DFT results

rhombohedral Ba1 I1 Li1 O6 Sr1 in R3 by r²SCAN (remark: doubtful) => lowest zone-center optical phonon frequency (negative if imaginary) 49.07 cm⁻¹, ε∞ (isotropic average) 3.454, directionally averaged long-wavelength refractive index 1.859
δ2-molybdenum mononitride by r²SCAN => optical dielectric constant (real part, 633 nm) -2.2, ε2 at 633 nm 12
tetragonal cadmium telluromolybdate in P-421m by optB88-vdW => computed band gap Eg 3.01 eV [measured: band gap 3.59 eV (tetragonal)]
(NixRh1−x)2Si (x = 0.25) in Pnma, disordered solid solution by r²SCAN => mixing energy 0.8 meV atom⁻¹, mixing enthalpy interaction parameter 0.007 eV per shared site, crystallographic density Dx 9.28 g/cc, V/V_Vegard − 1 1.2 %
tetragonal Fe1 Ga2 Mn1 in P4/mmm by r²SCAN => B0 122 GPa
tetragonal Ge1 In2 Li4 Mg1 S4 Te4 in P-42m by r²SCAN => net magnetization 0.00 Bohr magnetons per atom
ScCo3B2 in P6/mmm by r²SCAN => crystallographic density Dx 6.67 g/cc, formation energy ΔEcp relative to the most competing phases 7 meV atom⁻¹, cohesion energy 5.56 eV per atom, DOS at the Fermi level 0.33 per eV per atom
α-quartz germanium oxide, Hf–vacancy defect pair (Hf_Ge–V_Ge) by HSE06 (remark: Hf_Ge–v_Ge(-2) can rearrange into a lower defect) => metastable triple acceptor level (2−/3−) above Ev 5.00 eV, metastable triple acceptor level (2−/3−) below Ec 0.47 eV
P42/nmc HfO2(100) on Pbcn Rh2S3(010) by r²SCAN+rVV10 with HSE06 band edges => valence band offset Ev(film) − Ev(substrate) -0.89 eV, conduction band offset Ec(film) − Ec(substrate) 4.27 eV
monoclinic silicon monotelluride in C2 by r²SCAN+rVV10 (remark: without LO-TO splitting) => maximum zone-center phonon frequency (no LO-TO splitting) 487 cm⁻¹
W3MoSe8 in P-6m2 by r²SCAN+rVV10 => vibrational contribution to the free energy at 50 K 36 meV atom⁻¹, vibrational contribution to the free energy at 100 K 33 meV atom⁻¹, vibrational contribution to the free energy at 200 K 17 meV atom⁻¹, vibrational contribution to the free energy at 298 K -9 meV atom⁻¹, vibrational contribution to the free energy at 600 K -132 meV atom⁻¹, vibrational contribution to the free energy at 1000 K -354 meV atom⁻¹
tellurium-I, C at an interstitial site by the study of a defect (r²SCAN+rVV10, against HSE06's band edges) => defect formation energy (DFE) with EF at the center of the band gap, under defect-favoring growth conditions 4.28 eV, energy to form the interstitial from its elemental reservoir at a mid-gap Fermi level 4.28 eV